Calculated properties

- LaLi₂As in No. 63: DFT-r2SCAN largest atomic moment 0.05 μB, magnetisation 0.05 T, size of the spin polarisation at Fermi level 12 %
- Rb2TaO3(OH) in Cm: at 0 K, r²SCAN largest clamped Pockels coefficient r 53.39 pm/V, clamped n³r in the best direction 349.0 pm/V, largest clamped n³r over the permittivity along the field 8.54 pm/V
- CdS in No. 186: Stillinger-Weber (force field) elastic constant C44 39.03 GPa, Poisson's ratio (Hill average) 0.222, longitudinal speed of sound in a polycrystal 4.914 km/s, transverse speed of sound in a polycrystal 2.938 km/s, elastic Debye temperature 331.8 K; vs observed: CdS (hexagonal, P63mc): Poisson's ratio = 0.38 (293 K, polycrystal average from single-crystal data); CdS (hexagonal, class 6mm, P63mc): transverse speed of sound = 1800 m/s (piezoelectrically stiffened shear mode v4D); CdS (hexagonal, point group 6mm, P63mc): longitudinal speed of sound = 4500 m/s (single crystal, extensional mode); CdS (wurtzite, P63mc): Debye temperature = 219 K (0 K)
- Au₄P₂S₆ in No. 2: rev-vdW-DF2 density 6.33 g/cm³
- RbBaLaBr6 in P-6, no spin: r²SCAN+rVV10 theoretical band gap 3.54 eV
- LaTaF8 in P-42m: DFT-r2SCAN density 6.28 g/cm³, cohesive energy 5.76 eV/atom
- Sc2NiPd in Fm-3m: PET-OMAD-S (machine-learned potential) shear modulus (Hill average) 39.92 GPa, Young's modulus (Hill average) 107.0 GPa, highest zone-centre vibration of the computed cell 254.6 cm⁻¹, energy of mixing from ScNi and ScPd in the Pm-3m structure 17.21 meV/atom, Poisson's ratio (Hill average) 0.341, longitudinal speed of sound in a polycrystal 5.059 km/s
- LiN₂ in No. 139: DFT-PBE formation energy -0.05 eV per atom
- GaAsH₂Br₂ in No. 20: DFT-r2SCAN volume 25.7 Å³ per atom
- ordered ZnS₀.₅Te₀.₅ in No. 156, +3% isotropic strain within the (0001) plane: SCAN volume 24.8 Å³ per atom
- ordered Ta₀.₅Nb₀.₅C in No. 115: DFT-PBE volume 14.1 Å³ per atom
- zircon-type LuPO₄: G0W0@r²SCAN, before the exciton theoretical band gap by G0W0, before the exciton 9.23 eV